r2SCAN+U run on PuO2 (Fm-3m) finished: absolute value of the spin moment μS at the Pu site (SOC included) = 3.48 μ_B
r2SCAN+rVV10 run on Pt3Tl2Sb2O12 (C2/m) finished: bulk modulus B = 50 GPa
r2SCAN+rVV10 run on Cs5InBr6 (C2/m) finished: ΔE_hull = 62 meV per atom, cohesion energy = 3.07 eV atom⁻¹, calculated density = 3.88 g cm⁻³
r2SCAN meta-GGA run on ScSe (P63/mmc) finished: principal EFG component Vzz at the Sc site = 0.26 ×10²¹ V/m², EFG asymmetry parameter η at the Sc site = 0.00, unsigned quadrupole coupling constant (QCC) of Sc = 1.38 MHz, highest pure quadrupole resonance frequency of scandium = 0.296 MHz, principal EFG component Vzz at the Se site = -0.18 ×10²¹ V/m², EFG asymmetry parameter η at the Se site = 0.00
r2SCAN+rVV10 run on C20H14CuO10 (P-1) finished: ΔE_hull = 193 meV per atom, cohesion energy = 5.32 eV atom⁻¹, calculated density = 1.94 g cm⁻³
optB86b-vdW run on Ti2ZrSSe5 (Cm) (remark: doubtful: it includes the strain energy of another functional's geometry) finished: formation enthalpy = -1.27 eV atom⁻¹
r2SCAN with spin–orbit coupling run on Ag2Pt3Pd (P-3m1) finished: MCA constant = -0.63 MJ/m³, magneto-crystalline anisotropy energy E_MCA = -0.37 meV per magnetic atom, μ₀M_spin = 0.07 T
r2SCAN+U run on InNiAgF6 (P-31c) finished: formation enthalpy = -2.25 eV atom⁻¹
HSE06 hybrid DFT run on ScPb2SbO6 (C2/c) finished: calculated smallest direct gap = 3.88 eV, calculated energy gap including spin-orbit interaction = 3.56 eV, calculated SOC-corrected minimum direct gap = 3.56 eV
r2SCAN+D3(BJ) run on Ga5InSe2S4 (Cm) finished: conduction-band effective mass = 0.20 m_e
DFT (PBEsol) run on AlBN2 (P-4m2), +2% isotropic strain within the (001) plane finished: minimum optical phonon frequency ω_min at the Γ point (imaginary modes negative) = 239.2 cm^-1, direction-averaged lattice contribution to the thermal conductivity at 300 K = 92.67 W/mK, in-plane (⊥ c) lattice thermal conductivity at 300 K = 107.2 W/mK, average κL at 300 K (isotopically pure) = 95.01 W/mK
r2SCAN meta-GGA run on Co7Y3Si2 (R-3m) finished: worst-axis resistivity scaling figure of merit ρ0 × λ = 31.7 ×10⁻¹⁶ Ω m²
r2SCAN meta-GGA run on Zn3BaO4 (Cmmm) finished: calculated band gap = 0.64 eV
r2SCAN+rVV10 run on GaInAlBAs4 (Pm) finished: calculated band gap = 0.54 eV
r2SCAN meta-GGA run on La3Mg5Ag2 (P4/mbm) (remark: metallic, and in good metals electrons carry most of the heat) finished: bulk modulus divided by modulus of rigidity = 2.16, vl = 3.93 km s⁻¹, transverse wave speed cT = 2.10 km s⁻¹, average elastic wave velocity vm = 2.35 km s⁻¹, ΘD = 234 K, κph,min = 0.51 W/mK
r2SCAN meta-GGA run on ZrInCuSe2S (Cmcm) (remark: without LO-TO splitting) finished: top zone-centre optical mode = 318 cm^-1